{"compound": "YBi2O4Br", "space_group": "P4/mmm", "system": "holes", "method": "HSE06+SOC", "highest power factor normalised by the relaxation time at 300 K [×10¹⁰ W/(m K² s)]": 12, "highest power factor normalised by the relaxation time at 600 K [×10¹⁰ W/(m K² s)]": 37, "highest power factor normalised by the relaxation time at 900 K [×10¹⁰ W/(m K² s)]": 58}
{"compound": "tetragonal In₂SeS₂", "space_group": "I4₁md, No. 109", "method": "r2SCAN+rVV10", "distance to the convex hull [meV atom⁻¹]": 70, "cohesion energy [eV per atom]": 3.50, "crystal density [g/cm³]": 4.10}
{"compound": "orthorhombic Pt₅Al₃", "space_group": "Pbam, No. 55", "method": "r²SCAN", "bare plasma frequency ωpl [eV]": 3.75, "√⟨v_F²⟩ [×10⁵ m/s]": 5.21, "ρλ [×10⁻¹⁶ Ω m²]": 20.2, "ωp,min [eV]": 3.15, "largest intraband plasma frequency [eV]": 4.54, "resistivity–mean free path product along the best axis [×10⁻¹⁶ Ω m²]": 15.5}
{"compound": "hexagonal RbCd(CO₃)F", "space_group": "P6̄c2, No. 188", "system": "hole-type charge carriers", "method": "HSE06+SOC", "remark": "The holes are so heavy that they may hop rather than move in bands, which the calculation assumes", "thermoelectric power at 900 K and a carrier density of 1e+18 cm⁻³ [uV/K]": 888, "thermoelectric power at 900 K and a carrier density of 1e+19 cm⁻³ [uV/K]": 689, "thermoelectric power at 900 K and a carrier density of 1e+20 cm⁻³ [uV/K]": 490, "thermoelectric power at 900 K and a carrier density of 1e+21 cm⁻³ [uV/K]": 290}
{"compound": "CeMnAsO", "space_group": "P4/nmm", "method": "r²SCAN", "distance to the convex hull [meV atom⁻¹]": 0.0, "cohesion energy [eV per atom]": 5.37, "crystal density [g/cm³]": 6.40}
{"compound": "zinc-blende GaAs", "space_group": "F-43m", "system": "Ga on As's site", "method": "r2SCAN with HSE06 band edges", "remark": "further charges may be stable", "ZPL energy for electron capture by the 0 charge state [eV]": 0.85, "reorganization energy for electron capture by the q = 0 defect [eV]": 0.13, "⟨ħω⟩ (e⁻ capture, initial q = 0) [meV]": 26, "lower bound on the Huang–Rhys factor S for electron capture in charge state 0": 5.0, "classical barrier for nonradiative electron capture in the 0 charge state [eV]": 1.02, "free-to-bound emission peak (radiative electron capture, initial q = 0) [eV]": 0.72}
{"compound": "Ti2AuZn", "space_group": "Pmmm", "method": "r²SCAN", "maximum ρλ over the transport axes [×10⁻¹⁶ Ω m²]": 18.4}
{"compound": "tetragonal LaPaO₄", "space_group": "I4₁/amd, No. 141", "system": "(112)-oriented surface", "method": "r²SCAN", "surface semilocal ionization energy [eV]": 6.33, "surface χ (semilocal DFT) [eV]": 3.05}
{"compound": "orthorhombic SrAl₂Te₂Se₂", "space_group": "Cccm, No. 66", "system": "600 K", "method": "r2SCAN+rVV10", "phonon thermal conductivity [W m⁻¹ K⁻¹]": 0.62, "lattice thermal conductivity without isotope scattering [W m⁻¹ K⁻¹]": 0.62, "lattice thermal conductivity κL for 100 nm grains [W m⁻¹ K⁻¹]": 0.55, "lattice thermal diffusivity [mm²/s]": 0.46, "CV per unit volume [MJ/(m³ K)]": 1.35, "heat-capacity-weighted anharmonic phonon linewidth as a percentage of frequency": 5.9}
{"compound": "D03-type V₃Al", "method": "HSE06", "computed smallest direct gap [eV]": 0.89}
{"compound": "monoclinic Na₃SmY₂S₆", "space_group": "C2/m, No. 12", "method": "r²SCAN", "remark": "4f levels left out", "distance to the convex hull [meV atom⁻¹]": 1, "crystal density [g/cm³]": 3.55}
{"compound": "tetragonal Y₂Pt₃ZnAl₄", "space_group": "P4̄m2, No. 115", "method": "r²SCAN", "hyperbolic bandwidth [eV]": 0.00, "absorptive part ε2 of the interband dielectric function averaged from 800 to 2500 nm": 36}
{"compound": "wurtzite CuI", "method": "HSE06", "computed smallest direct gap [eV]": 2.71, "expt.": "CuI (F-43m): band gap = 3.0 eV"}
{"compound": "hexagonal ordered Sc₁.₅In₀.₅N", "space_group": "P6₃/mmc, No. 194", "method": "r²SCAN", "Vzz(In) [×10²¹ V/m²]": -28.7, "In quadrupolar asymmetry parameter ηQ": 0.00, "magnitude of e²qQ/h at the In site [MHz]": 536, "frequency of the uppermost In NQR line [MHz]": 89.3, "Vzz(N) [×10²¹ V/m²]": 0.36, "N quadrupolar asymmetry parameter ηQ": 0.00}
{"compound": "orthorhombic Y₄GaSn₃", "space_group": "Pmm2, No. 25", "method": "r²SCAN", "bare intraband plasma frequency ħω_p [eV]": 3.29, "minimum Drude plasma frequency over polarization directions [eV]": 2.00, "lowest plasmon energy [eV]": 13.55, "solar absorptance αs (opaque) [%]": 53, "luminous transmittance of a 10 nm thick film [%]": 30, "hyperbolic bandwidth [eV]": 0.00}
{"compound": "P42/nmc HfO2(101) on R-3m Bi2Se3(0001)", "method": "r2SCAN+rVV10 with HSE06 band edges", "valence band step from Bi₂Se₃ to HfO₂ [eV]": -2.40, "conduction band step from Bi₂Se₃ to HfO₂ [eV]": 3.69}
{"compound": "BaHf2F11", "space_group": "Ibam", "method": "r²SCAN", "logarithmic derivative of the magnetic moment with respect to volume": 0.07, "bulk modulus B [GPa]": 46.0}
{"compound": "BaB4Se7", "space_group": "Pmn21", "method": "r²SCAN", "Vzz(Ba) [×10²¹ V/m²]": 2.01, "Ba quadrupolar asymmetry parameter ηQ": 0.18, "magnitude of e²qQ/h at the Ba site [MHz]": 11.5, "frequency of the uppermost Ba NQR line [MHz]": 5.77}
{"compound": "a-SnAlOx (Sn:Al = 71:29)", "method": "r2SCAN+rVV10", "remark": "a learned potential made the glass; this method failed its lab check; its conductivities tend to be low", "Allen-Feldman thermal conductivity at 300 K [W m⁻¹ K⁻¹]": 0.828, "thermal diffusivity D at T = 300 K [mm²/s]": 0.335}
{"compound": "monoclinic InGa₂CrSe₆", "space_group": "C2/c, No. 15", "method": "r²SCAN", "avg. Bader charge (In) [e]": 1.27, "avg. Bader charge (Ga) [e]": 1.11, "avg. Bader charge (Cr) [e]": 1.29, "avg. Bader charge (Se) [e]": -0.80}
{"compound": "rhombohedral K₃TaSeTe₃", "space_group": "R3m, No. 160", "system": "uniaxial strain ε = +0.8% along [11̄00]", "method": "PBEsol", "lowest q = 0 optical phonon frequency ν_opt (minus sign if imaginary) [cm-1]": 45.37}
{"compound": "orthorhombic Y₄BiS₂", "space_group": "Cmcm, No. 63", "method": "r²SCAN", "computed energy gap [eV]": 0.0}
{"compound": "hexagonal ScRe₃Al₈", "space_group": "P6/mmm, No. 191", "system": "(101̄1)-oriented surface", "method": "r²SCAN", "surface energy σ [J/m²]": 1.4}
{"compound": "Nb6IrPt", "space_group": "Pm-3", "method": "r²SCAN", "electronic density of states N(EF) with SO coupling [per eV per atom]": 0.83, "cohesive energy with SOC [eV per atom]": 6.69}
{"compound": "cubic TbAg₂In", "space_group": "Fm3̄m, No. 225", "system": "(111)-oriented surface, a half-occupied layer of Ag termination above Tb", "method": "r²SCAN", "work function φ [eV]": 3.4}
{"compound": "Ca3Pd7Si4", "space_group": "C2/m", "system": "(112) surface, ending in PdSi2 over Pd", "method": "r²SCAN", "work function φ [eV]": 3.8}
{"compound": "orthorhombic ordered Ba₀.₅Ca₁.₅Ge", "space_group": "Pmc2₁, No. 26", "method": "r²SCAN", "Vzz(Ba) [×10²¹ V/m²]": 7.28, "Ba quadrupolar asymmetry parameter ηQ": 0.43, "magnitude of e²qQ/h at the Ba site [MHz]": 41.6, "frequency of the uppermost Ba NQR line [MHz]": 21.4}
{"compound": "trigonal Zr₈Os₁₃Si₃", "space_group": "P3̄m1, No. 164", "method": "r²SCAN", "shear modulus μ [GPa]": 77, "Young's modulus (Y) [GPa]": 209}
{"compound": "orthorhombic Cr₂S₂BrCl", "space_group": "Pmm2, No. 25", "method": "r2SCAN+SOC", "magnetization due to electron spin [T]": 0.55}
{"compound": "Cs4H2IBr", "space_group": "P2/m", "method": "HSE06", "computed energy gap [eV]": 3.9}
{"compound": "Zr4GeP", "space_group": "P4/mcc", "system": "(112) surface, ending in Zr over Zr2GeP", "method": "r²SCAN", "out-of-plane displacement of outer zirconium atoms (positive away from the slab centre) [Å]": -0.23}
{"compound": "rooseveltite (BiAsO₄)", "system": "vanadium atom occupying a bismuth lattice site", "method": "HSE06", "(2+/+) charge transition level above the VBM [eV]": 0.83, "(2+/+) charge transition level below the CBM [eV]": 3.99, "(+/0) charge transition level above the VBM [eV]": 1.58, "(+/0) charge transition level below the CBM [eV]": 3.24, "(0/-) charge transition level above the VBM [eV]": 3.15, "(0/-) charge transition level below the CBM [eV]": 1.66}